DFT results

[hybrid DFT (HSE06)] α-BaZrP2O8 [C2/m, no. 12]: mean distance from P to its 4 nearest neighbours = 1.534 Å
[hybrid DFT (HSE06)] InGa4BAs6 [P-4m2, no. 115], Al_In, substituted fraction x = 1/4: substitution energy = -0.78 eV
[DFT (r2SCAN)] Co2TaAl [P4/mmm, no. 123]: net magnetic moment = 0.53 μB per atom [experiment: Co2TaAl (phase not stated): saturation moment per atom 0.375 μB (at 4.2 or 5 K)]
[DFT (r2SCAN)] La3Zr7Ir4 [C2/m, no. 12]: electrons per atom (filled shells, La 5d) = 2.3, band centre from the Fermi level (filled shells, La 5d) = -1.91 eV, electrons per atom (filled shells, La 4f) = 0.2, band centre from the Fermi level (filled shells, La 4f) = -1.63 eV, electrons per atom (filled shells, Zr 4d) = 3.0, band centre from the Fermi level (filled shells, Zr 4d) = -1.96 eV
[HSE06 + SOC] HfZr2Se6 [P-3m1]: undoped Seebeck coefficient with scattering by density of states (600 K) = 421 μV/K, undoped Seebeck coefficient with scattering by density of states (900 K) = 276 μV/K
[r2SCAN+U] Co3In2O8 [C2/m]: hydrostatic bulk modulus = 198 GPa
[r2SCAN+U shifted to the HSE06 gap] MgTi4O8 [F-43m, no. 216]: direct absorption at 589 nm = 20 per μm, efficiency of an ideal solar cell 0.5 μm thick by direct absorption = 24.5 %
[DFT (r2SCAN)] CaRhGa5 [P4/mmm, no. 123]: interband ε2 (3 eV) = 13, interband ε2 (5 eV) = 6.3
[DFT (r2SCAN)] Ge3As4 [P-43m, no. 215]: formation energy = -0.01 eV per atom
[DFT (r2SCAN)] Ru2GaSn [P4/mmm, no. 123]: colour CIELAB (L*) = 74, colour CIELAB (a*) = -8, colour CIELAB (b*) = 2, colour CIELAB (C*) = 8
[DFT (r2SCAN)] TaB3 [R-3m, no. 166]: volume = 8.9 Å³ per atom
[MACE-MPA-0 (machine-learned potential)] Gd3NiAl3Ge2 [P-62m, no. 189]: lowest optical phonon at the zone centre (negative if imaginary) = 88.88 cm⁻¹